Q: What does DFT-r2SCAN give for CdNi<sub>2</sub>Pr<sub>2</sub> in P4/mbm?
A: The (ρλ)_max (worst transport axis) is 21.1 ×10⁻¹⁶ Ω m².

Q: What does DFT-r2SCAN give for Ba3Y2ReO9 in P-3m1?
A: The (ρλ)_max (worst transport axis) is 550 ×10⁻¹⁶ Ω m² and the transport spin polarisation is 100 %.